Computed values

r²SCAN gives In5GaNP4As (R3) a cell volume V (hexagonal axes) of 835.5 Å³ and a number of atoms in the cell of 36. PET-OMAD-S (machine-learned potential) gives Cu2 Li1 P2 Y1 (P-3m1) a volume of the conventional unit cell (6 atoms) of 86.78 Å³ and a volume per atom of 14.46 Å³. r2SCAN+rVV10 gives In2 N1 Na2 Zr2 (P-3m1) a conventional cell volume (7 atoms) of 152.2 Å³. r2SCAN+rVV10 gives SbAsTe3 (P21/m) a unit cell volume of 306.2 Å³ and a number of atoms in the cell of 10. r2SCAN+rVV10 predicts that Cu1 Sb1 Te2 (R-3m) has a unit cell volume (hexagonal axes) of 302.0 Å³, a number of atoms in the cell of 12 and a volume per atom of 25.17 Å³. PBEsol gives Al1 Bi1 Ga1 In1 Sb4 (Aem2) a cell volume V of 1076 Å³ and a number of atoms in the cell of 32. PBEsol gives Cu2CdGeTe4 (I-42m) a volume of the conventional unit cell of 447.1 Å³ and a number of formula units Z of 2. RPBE predicts that antigorite m = 17 (Mg48Si34O85(OH)62) has a unit cell volume (291 atoms) of 3204 Å³. r2SCAN+rVV10 gives C18H14N2O2 (P-1) a cell volume V of 661.0 Å³ and a number of formula units Z of 2. PBEsol gives L12 DyAl3 a conventional cell volume (4 atoms) of 74.19 Å³. r²SCAN predicts that B6 Sc1 Ti2 (P6/mmm) has a unit cell volume (Z = 2) of 161.8 Å³ and a volume per atom of 8.986 Å³. r2SCAN+U gives Fe1 Ge2 O7 Sc1 (C2) a cell volume V of 263.3 Å³, a number of formula units Z of 2 and a volume per atom of 11.97 Å³. GFN1-xTB (tight binding) predicts that ordered Ge0.25Si0.75 (P-6m2) has a cell volume V of 180.5 Å³ and a number of atoms in the cell of 8. r²SCAN predicts that ordered Mg0.25Hg0.25Zn0.25Cd0.25S (Cm) has a cell volume V of 372.0 Å³ and a number of atoms in the cell of 16. r²SCAN gives Dy2 Ru1 Th1 (Pnma) a cell volume of 438.4 Å³, a number of atoms in the cell of 16 and a volume per atom of 27.40 Å³. SevenNet-l3i5 (machine-learned potential) gives MoGeSi (I4mm) a unit-cell volume (6 atoms) of 87.70 Å³.